DFT results

## CuSbTeO6 (P-31c)
r2SCAN+U results
cell volume per atom: 12.3 Å³/atom

## Au2RuZr (P4/mmm)
DFT-r2SCAN results
interband ε2 at 3 eV: 20
interband ε2 at 5 eV: 7.5

## SnSr2SbAs (P2_1/m)
r2SCAN+rVV10 results
elastic tensor component C44: 20.1 GPa
elastic tensor component C55: 13.9 GPa
elastic tensor component C66: 9.9 GPa
elastic tensor component C15: 2.6 GPa
elastic tensor component C25: -0.2 GPa
elastic tensor component C35: 0.1 GPa

## Li3BN2 (P2_1/c), Co-for-Li substitution (CoLi), site 4e at 0.24 0.21 0.31
r2SCAN with HSE06 band edges results
spectral width of the emission at T = 300 K (h⁺ capture, initial q = 0): 0.71 eV

## Y3Pd2PtIn3 (P-62m)
DFT-r2SCAN results
reflection dip wavelength λ_dip: 400 nm
dip reflectivity R_dip: 42 %

## GaAl2BSb4 (Pmm2)
PET-OMat-S (machine-learned potential) results
elastic Debye temperature θD: 285.2 K

## C6H12MgO14P2 (P-1), electrons in the conduction band
HSE06 + SOC results
(S²σ/τ)_max at T = 300 K: 7.2 ×10¹⁰ W/(m K² s)
(S²σ/τ)_max at T = 600 K: 11 ×10¹⁰ W/(m K² s)
(S²σ/τ)_max at T = 900 K: 12 ×10¹⁰ W/(m K² s)

## YClBr2 (C2/m), +0.75% biaxial strain in the (001) plane
PET-MAD-S 1.6+D3(BJ) (machine-learned potential) results
lowest optical phonon frequency at Γ (imaginary shown as negative): 42.14 cm⁻¹

## CrP2 (C2/m), hole carriers
r2SCAN + SOC results
remark: The undoped crystal's own electrons and holes change the coefficient by 10 μV/K or more up to 10²¹ per cm³ at 300 K, up to 10²¹ at 600 K and up to 10²¹ at 900 K, and the second set's often at heavier doping and lower temperature too. Those values hang on the overlap, and on giving electrons and holes the same relaxation time. r2SCAN can close a real gap. HSE06 gives these bands no gap
Seebeck coefficient at 600 K and a carrier concentration of 1e+18 cm⁻³: 17 μV K⁻¹
Seebeck coefficient at 600 K and a carrier concentration of 1e+19 cm⁻³: 17 μV K⁻¹
Seebeck coefficient at 600 K and a carrier concentration of 1e+20 cm⁻³: 17 μV K⁻¹
Seebeck coefficient at 600 K and a carrier concentration of 1e+21 cm⁻³: 15 μV K⁻¹

## V2Nb4Si5 (Ibam)
DFT-r2SCAN results
electron occupation of the 4d subshell per niobium atom: 4.4
Nb 4d-band center vs. EF (occupied states): -2.80 eV
electron occupation of the 3d subshell per vanadium atom: 4.0
V 3d-band center vs. EF (occupied states): -2.17 eV
electron occupation of the 3p subshell per silicon atom: 2.8
Si 3p-band center vs. EF (occupied states): -3.94 eV

## Y2TlF7 (Cmmm)
DFT-r2SCAN results
energy above hull (E_hull): 37 meV per atom
energy of cohesion: 5.59 eV atom⁻¹
ρ: 4.97 g cm⁻³
formation enthalpy with spin-orbit coupling: -3.923 eV atom⁻¹

## Cd4Ca9Sr4O17 (P4/mmm)
DFT-r2SCAN results
compression modulus: 95 GPa